Calculated properties

InAgTeSe (I2_12_12_1) was studied in DFT (r2SCAN), where its cell volume equals 495.2 Å³ and its number of formula units Z equals 4.